Boltzmann equation in r²SCAN predicts that NiMnSc2O6 in P21/c has a relative coherence contribution to the lattice thermal conductivity at 300 K (r2SCAN) of 15.42 % and an average frequency-normalised phonon broadening at 300 K at the r2SCAN level of 2.8 %.